Simulation summary

hexagonal Sn3Cu2Sc (No. 191) was studied in DFT-PBEsol, where its volume of the unit cell equals 127.7 Å³ and its number of formula units Z equals 1.
tetragonal GaAuSr4 (No. 123) was studied in DFT-r2SCAN, where its volume of the unit cell equals 221.3 Å³ and its number of formula units Z equals 1.
Within DFT-r2SCAN, MgRuIr2Ga4 (R-3m) is found to have a volume of the unit cell (hexagonal axes, Z = 3) of 341.5 Å³ and a volume per atom of 14.23 Å³.
Within DFT-PBEsol, hexagonal AlIrTh (No. 189) is found to have a volume of the unit cell (Z = 3) of 181.2 Å³.
Within DFT-HSE06, orthorhombic Fe3Mn2 (No. 69) (remark: doubtful: it relaxed to a cell whose proportions differ from the given one's by over 8%) is found to have a volume of the unit cell (Z = 4) of 290.4 Å³.
Within PET-MAD-S 1.6+D3(BJ) (machine-learned potential), monoclinic MoW3Se4Te3S (No. 6) is found to have a volume of the unit cell (12 atoms) of 265.4 Å³.
layered LiMoO2 (R-3m) was studied in DFT-PBEsol, where its volume of the unit cell (hexagonal axes) equals 105.4 Å³ and its number of atoms in the cell equals 12.
B3 zinc monoxide was studied in SCAN, where its volume of the unit cell (8 atoms) equals 94.54 Å³ and its volume per atom equals 11.82 Å³.
Within DFT-HSE06, monoclinic Mn8Co2PtFe (No. 6) (remark: doubtful: the cell isn't fully relaxed) is found to have a volume of the unit cell (12 atoms) of 181.9 Å³.
Within rigid-ion Morse (force field), monoclinic Sr4BaO5 (No. 12) is found to have a volume of the unit cell of 354.8 Å³ and a number of formula units Z of 2.
hexagonal Os6Ru45Re2Ta2Ca (No. 187) was studied in DFT-r2SCAN, where its volume of the unit cell (56 atoms) equals 777.3 Å³.
orthorhombic Pd2Ba2SeS3 (No. 46) was studied in DFT-r2SCAN, where its volume of the unit cell equals 850.8 Å³, its number of formula units Z equals 4 and its volume per atom equals 26.59 Å³.
rhombohedral SnTa2Hf12 (No. 148) was studied in DFT-r2SCAN, where its volume of the unit cell (hexagonal axes, 45 atoms) equals 974.7 Å³.
KAlTiO4 (P-3) was studied in DFT-r2SCAN, where its volume of the unit cell equals 215.7 Å³ and its number of atoms in the cell equals 14.
Within r2SCAN+U, VTcF6 (R-3) is found to have a volume of the unit cell (hexagonal axes, 24 atoms) of 322.8 Å³ and a volume per atom of 13.45 Å³.
Within DFT-PBE, gamma-TiAl (P4/mmm) is found to have a volume of the unit cell (2 atoms) of 32.42 Å³.
monoclinic Cs4P2S9 (No. 15) was studied in r2SCAN+rVV10, where its volume of the unit cell (60 atoms) equals 1837 Å³.
Within DFT-PBE, HfSiC2 (R3m) is found to have a volume of the unit cell (hexagonal axes, 12 atoms) of 159.3 Å³.
monoclinic SnTiHf2S8 (No. 8) was studied in PBE+D3(BJ), where its volume of the unit cell (24 atoms) equals 506.7 Å³.
Within DFT-r2SCAN, monoclinic In2B3 (No. 12) is found to have a volume of the unit cell of 2486 Å³ and a number of atoms in the cell of 160.
Within DFT-r2SCAN, orthorhombic Zr2FeLaN4 (No. 63) is found to have a volume of the unit cell (Z = 4) of 412.8 Å³.
Within MS2, tetragonal TiCaO2S (No. 123) is found to have a volume of the unit cell of 74.05 Å³ and a number of formula units Z of 1.
Within SevenNet-l3i5 (machine-learned potential), MnPt2Co (I4/mmm) (remark: not the ground state) is found to have a volume of the unit cell of 111.5 Å³, a number of atoms in the cell of 8 and a volume per atom of 13.94 Å³.
rhombohedral Hg5Se2Te3 (No. 166) was studied in PET-MAD-S 1.6 (machine-learned potential), where its volume of the unit cell (hexagonal axes) equals 797.4 Å³ and its number of formula units Z equals 3.
Within DFT-r2SCAN, orthorhombic NiPr3Te (No. 63) is found to have a volume of the unit cell of 629.2 Å³, a number of atoms in the cell of 20 and a volume per atom of 31.46 Å³.
γ′-V2O5 (Pnma) was studied in DFT-r2SCAN, where its volume of the unit cell (28 atoms) equals 368.8 Å³.
Within DFT-PBEsol, tetragonal MoFr2OI5 (No. 107) (remark: not the ground state) is found to have a volume of the unit cell (Z = 2) of 736.4 Å³.
K2Na6Bi2O4Te3 (P-1) was studied in r2SCAN+rVV10, where its volume of the unit cell (17 atoms) equals 431.5 Å³ and its volume per atom equals 25.38 Å³.
rhombohedral InCdPSe (No. 160) was studied in DFT-PBEsol, where its volume of the unit cell (hexagonal axes, 12 atoms) equals 320.5 Å³.
Within optB86b-vdW, half-Heusler SnPdHf is found to have a volume of the unit cell of 251.5 Å³, a number of formula units Z of 4 and a volume per atom of 20.96 Å³.
MnN (I4/mmm) was studied in DFT-r2SCAN, where its volume of the unit cell equals 265.4 Å³, its number of formula units Z equals 12 and its volume per atom equals 11.06 Å³.
Within DFT-PBEsol, trigonal AlCuAg (No. 164) is found to have a volume of the unit cell of 85.36 Å³, a number of formula units Z of 2 and a volume per atom of 14.23 Å³.